Simulation summary

## PdSe2 (space group R-3m)
r2SCAN+rVV10 results
volume of the unit cell (hexagonal axes): 377.3 Å³
number of formula units Z: 6

## Ga2AlB3 (space group P21/m)
r²SCAN results
volume of the unit cell: 865.4 Å³
number of atoms in the cell: 72

## Ca3Al2S6 (space group R3)
PET-OMAD-S (machine-learned potential) results
volume of the unit cell (hexagonal axes, Z = 3): 801.2 Å³

## Ti₂NiS₄ (space group Fd3̄m, #227)
r²SCAN results
volume of the unit cell: 957.6 Å³
number of atoms in the cell: 56

## pyrite-type OsSe₂
r²SCAN results
volume of the unit cell (12 atoms): 213.4 Å³
volume per atom: 17.78 Å³

## CaLaPd2Al4 (space group Amm2)
r²SCAN results
volume of the unit cell (Z = 2): 334.4 Å³

## ordered Ga₀.₅Al₀.₅Sb (space group R3m, #160)
PET-OMat-S (machine-learned potential) results
volume of the unit cell (hexagonal axes): 361.6 Å³
number of atoms in the cell: 12

## HfSb2 (space group P4/nmm)
HISS+SOC results
volume of the unit cell (6 atoms): 142.7 Å³

## wurtzite CdTe (space group P6₃mc, #186)
PET-OMat-S (machine-learned potential) results
volume of the unit cell (4 atoms): 145.5 Å³

## Cu4Zn2Si2Se5S3 (space group P1)
r²SCAN results
volume of the unit cell: 318.1 Å³
number of atoms in the cell: 16
volume per atom: 19.88 Å³

## ordered Mg₀.₅Cd₀.₅GeP₂ (space group I4̄, #82)
r2SCAN+rVV10 results
volume of the unit cell: 352.2 Å³
number of atoms in the cell: 16

## epsilon-Ag3Sn (space group Pmmn)
PET-OMAD-S (machine-learned potential) results
volume of the unit cell: 144.8 Å³
number of formula units Z: 2

## Li₂SbNbO₆ (space group R3, #146)
MACE-MPA-0 (machine-learned potential) results
volume of the unit cell (hexagonal axes, 30 atoms): 326.8 Å³
volume per atom: 10.89 Å³

## SrCaO₃ (space group P4/nmm, #129)
r²SCAN results
volume of the unit cell: 140.3 Å³
number of formula units Z: 2

## Bi₄Ba₂GeS₁₀ (space group P4₂/mbc, #135)
r2SCAN+rVV10 results
volume of the unit cell: 1756 Å³
number of formula units Z: 4

## ZnMgScY (space group P4mm, #99)
r²SCAN results
volume of the unit cell: 91.84 Å³
number of atoms in the cell: 4